Simulation summary

HSE06 + SOC run on AlAs0.875P0.125/AlP0.75Sb0.25 heterostructure, (001) orientation, at the in-plane lattice constant of GaAs finished: hole barrier from the first layer into the second = -0.275 eV, calculated first layer's gap = 1.97 eV
a dielectric-dependent hybrid + SOC run on Na0.5Ag0.5SbO3/LaGaO3 heterostructure, (001) orientation, at the in-plane lattice constant of Na0.5Ag0.5SbO3 finished: hole barrier from the first layer into the second = 0.709 eV, calculated first layer's gap = 1.638 eV, calculated second layer's gap = 5.933 eV
HSE06 + SOC run on Cd0.125Mg0.875S/GaAs heterostructure, (110) orientation, at the in-plane lattice constant of GaAs finished: hole barrier from the first layer into the second = -2.401 eV, calculated first layer's gap = 4.055 eV, calculated second layer's gap = 1.304 eV
a dielectric-dependent hybrid + SOC run on β-AlGaO3/β-Al1.5Ga0.5O3 heterostructure, (010) orientation, at the in-plane lattice constant of β-AlGaO3 (remark: this method failed a lab check: barrier for holes) finished: hole barrier from the first layer into the second = 0.115 eV
HSE06 + SOC run on AlP0.4375Sb0.5625/In0.375Al0.625As heterostructure, (001) orientation, at the in-plane lattice constant of InP finished: hole barrier from the first layer into the second = 0.251 eV, calculated first layer's gap = 1.367 eV, calculated second layer's gap = 1.611 eV
a dielectric-dependent hybrid + SOC run on β-Al0.25Ga1.75O3/β-Ga2O3 heterostructure, (−201) orientation, at the in-plane lattice constant of β-Al0.75In0.25GaO3 (remark: this method failed a lab check: barrier for holes) finished: hole barrier from the first layer into the second = -0.019 eV
HSE06 + SOC run on Mg0.375Zn0.625O/ZnO heterostructure, (0001) orientation, at the in-plane lattice constant of GaN (remark: this method failed a lab check: barrier for holes) finished: hole barrier from the first layer into the second = -0.364 eV
a dielectric-dependent hybrid + SOC run on β-Al0.75Ga1.25O3/β-AlGaO3 heterostructure, (−201) orientation, at the in-plane lattice constant of β-Ga2O3 (remark: this method failed a lab check: barrier for holes) finished: hole barrier from the first layer into the second = 0.062 eV
HSE06 + SOC run on ZnO/Mg0.1875Cd0.25Zn0.5625O heterostructure, (0001) orientation, at the in-plane lattice constant of ZnO (remark: this method failed a lab check: barrier for holes) finished: hole barrier from the first layer into the second = 0.0945 eV
a dielectric-dependent hybrid + SOC run on LaAl0.75Y0.25O3/YGa0.5In0.5O3 heterostructure, (001) orientation, at the in-plane lattice constant of YGa0.5In0.5O3 finished: hole barrier from the first layer into the second = 0.001 eV, calculated first layer's gap = 6.408 eV, calculated second layer's gap = 5.534 eV
a dielectric-dependent hybrid + SOC run on β-Al0.5In0.25Ga1.25O3/β-In0.25Ga1.75O3 heterostructure, (001) orientation, at the in-plane lattice constant of β-Al0.5In0.25Ga1.25O3 (remark: this method failed a lab check: barrier for holes) finished: hole barrier from the first layer into the second = 0.0513 eV
HSE06 + SOC run on GaSb/Hg0.25Cd0.75Se heterostructure, (110) orientation, at the in-plane lattice constant of GaSb finished: hole barrier from the first layer into the second = 1.26 eV, calculated first layer's gap = 0.593 eV, calculated second layer's gap = 0.922 eV
HSE06 + SOC run on AlAs0.25P0.3125Sb0.4375/InP heterostructure, (001) orientation, at the in-plane lattice constant of InP finished: hole barrier from the first layer into the second = 0.364 eV, calculated first layer's gap = 1.409 eV, calculated second layer's gap = 1.384 eV
a dielectric-dependent hybrid + SOC run on NaTa0.25Nb0.75O3/SrZr0.25Ti0.75O3 heterostructure, (001) orientation, at the in-plane lattice constant of NaTa0.25Nb0.75O3 finished: hole barrier from the first layer into the second = -0.226 eV, calculated first layer's gap = 3.685 eV, calculated second layer's gap = 3.797 eV